Computed values

Crystal  Symmetry  Method  Remark  Result
LuCr$_2$Ga$_4$  I4/mmm  DFT (r2SCAN)  -  magnetic moment per formula unit 0.00 μB
Co$_2$Pt$_3$PdSi$_3$  Amm2  BLYP  another spin order may be lower  net magnetic moment 2.08 μB/formula unit
CaCuF$_6$  R$\bar{3}$m  DFT (r2SCAN)  -  net magnetisation per formula unit 1.00 μB
TiMoGa$_2$Ge$_2$  F222  DFT (r2SCAN)  -  net magnetisation per formula unit 0.00 μB
Li$_7$NiMo$_2$O$_{10}$  P$\bar{1}$  DFT (r2SCAN)  the magnetic order is undecided  total magnetic moment 2.0 μB/formula unit
BaFe$_{10}$Ge$_5$  P4/m  DFT (r2SCAN)  -  net moment 25.9 μB/formula unit
Cu$_6$TaNbSe$_8$  F$\bar{4}$3m  DFT (r2SCAN)  -  total spin moment 0.00 μB/formula unit
Sc$_2$Te$_3$  R$\bar{3}$  r2SCAN+rVV10  -  net moment per formula unit 0.00 μB
BaMnO$_3$  Pnma  hybrid DFT (HSE06)  -  total spin moment 0.00 μB/formula unit
Na3TlNi4F12  Amm2  PBE+U  -  net magnetisation per formula unit 0.00 μB
MnPd4Zn5  P4/mmm  DFT (r2SCAN)  -  total magnetic moment per formula unit 0.00 μB
CoAu$_2$In$_3$  P3m1  DFT (PBE)  another spin order may be lower  total spin moment 1.45 μB/formula unit
SnSiO$_4$  Cmcm  r2SCAN+rVV10  -  net moment per formula unit 0.00 μB
CoCu  P3m1  WC  -  net magnetic moment 1.58 μB per formula unit
SnO  P2$_1$/c  r2SCAN+rVV10  -  net magnetic moment 0.00 μB/formula unit
PdPt$_2$Au$_2$  Pmmn  DFT (r2SCAN)  the magnetic order is undecided  net magnetisation per formula unit 0.29 μB
Sc6Pt5Ge  P2/m  DFT (r2SCAN)  -  magnetic moment 0.00 μB/formula unit
NbAs  P$\bar{6}$m2  r2SCAN+rVV10  -  net magnetic moment 0.00 μB/formula unit
KNa$_2$ScAl$_2$V$_8$Si$_{14}$O$_{46}$  P1  r2SCAN+U+rVV10  the magnetic order is undecided  net moment 4.00 μB/formula unit
C$_{12}$H$_{24}$MnN$_6$O$_2$S$_4$  P2$_1$/c  rVV10  another spin order may be lower  total magnetic moment per formula unit 5.00 μB
V$_3$Mn$_6$Al$_2$Ga  Immm  r2SCAN+rVV10  doubtful; another spin order may be lower  magnetic moment 12.85 μB/formula unit
Ag$_3$BiNiO$_6$  C2  r2SCAN+U  -  magnetic moment 0.00 μB/formula unit
SbTeI  C2/m  r2SCAN+D4  -  net moment per formula unit 0.00 μB
MnFeO$_2$(OH)  Pna2$_1$  r2SCAN+U+rVV10  -  total magnetic moment 0.00 μB/formula unit
SrAu$_3$Ni$_2$  P6/mmm  MS1  another spin order may be lower  total magnetic moment 0.63 μB per formula unit
Ga2SeS  P63mc  HSEsol  -  total spin moment 0.00 μB per formula unit
Zr$_2$N  P4$_2$/mnm  DFT (r2SCAN)  -  total magnetic moment 0.00 μB/formula unit
Cr$_2$MoMn  R$\bar{3}$m  DFT (r2SCAN)  doubtful; another spin order may be lower  total magnetic moment per formula unit 0.64 μB
Mn$_4$GaAl$_5$  C2/m  WC  -  magnetic moment 9.32 μB per formula unit
LiPd$_6$ZnIn$_4$  P$\bar{3}$m1  DFT (r2SCAN)  -  total spin moment per formula unit 0.00 μB
ThPt$_2$  I4/mmm  DFT (r2SCAN)  -  total spin moment 0.00 μB per formula unit
GdHg$_7$Zn$_8$PSe$_8$S$_7$  Cm  r2SCAN+rVV10  the magnetic order is undecided  total magnetic moment per formula unit 7.00 μB